Computed values

r²SCAN+rVV10 gives Pt3S4 (R-3m) a ρ_calc of 9.52 g/cm³, an E_compound − E_competing phases of 110 meV per atom, a cohesive energy E_c of 4.76 eV per atom and a Fermi-level density of states of 0.29 per eV per atom.
r²SCAN+rVV10 gives BeAl2Se4 (P-42m) a ρ_calc of 4.09 g/cm³, an E_compound − E_competing phases of 10 meV per atom and a cohesive energy E_c of 4.15 eV per atom.
r²SCAN+rVV10 gives Ir2Te5 (P1) a ρ_calc of 10.02 g/cm³, an E_compound − E_competing phases of 28 meV per atom, a cohesive energy E_c of 4.24 eV per atom and a Fermi-level density of states of 0.43 per eV per atom.
DFT-r2SCAN gives CdHgZn3Se5 (R3m) a ρ_calc of 5.942 g/cm³, a mean nearest-neighbour (NN) spacing of 2.508 Å, an a of 4.130 Å, a lattice parameter c of 51.30 Å and a ⟨d⟩ from the Se site to its 4 NNs of 2.545 Å.
DFT-r2SCAN gives MgHfIr2 (Fm-3m) a ρ_calc of 15.25 g/cm³, an E_compound − E_competing phases of -87 meV per atom, a cohesive energy E_c of 6.49 eV per atom and a Fermi-level density of states of 0.05 per eV per atom.
DFT-r2SCAN predicts that Pd2AuBe3 (P-3m1) has a ρ_calc of 10.35 g/cm³, an E_compound − E_competing phases of 18 meV per atom, a cohesive energy E_c of 4.25 eV per atom and a Fermi-level density of states of 0.34 per eV per atom.
rev-vdW-DF2 predicts that Y2TeSe2 (Pnma) has a ρ_calc of 5.93 g/cm³ and an E_compound − E_competing phases of 1 meV per atom.
r²SCAN+rVV10 gives Bi2MnHfS6 (C2/m) a ρ_calc of 6.41 g/cm³, an E_compound − E_competing phases of 16 meV per atom and a cohesive energy E_c of 4.34 eV per atom.
DFT-r2SCAN gives Li2MgGa (F-43m) a ρ_calc of 2.62 g/cm³, an E_compound − E_competing phases of 6 meV per atom, a cohesive energy E_c of 2.18 eV per atom and a Fermi-level density of states of 0.28 per eV per atom.
r²SCAN+rVV10 predicts that amorphous 72.6HfO2-14Ta2O5-13.4Al2O3 (mol%) (remark: a learned potential made the glass) has a volumetric mass density of 8.151 g/cm³, a modulus of elasticity of 133.542 GPa, an average cation coordination of 5.975, an average bond distance of 2.035 Å and a formation energy of -3.466 eV per atom.
In experiments on CuCr2O4 (I41/amd), the density is 5.4 g/cm³ (tetragonal, 298 K). r²SCAN+U gives CuCr2O4 (I41/amd) a ρ_calc of 5.39 g/cm³ and an E_compound − E_competing phases of 5 meV per atom.
Measurements on CoSi (cubic, P213) find a density of 6.65 g/cm³. DFT-r2SCAN predicts that CoSi (Pnma) has a ρ_calc of 6.29 g/cm³, an E_compound − E_competing phases of 53 meV per atom and a cohesive energy E_c of 5.12 eV per atom.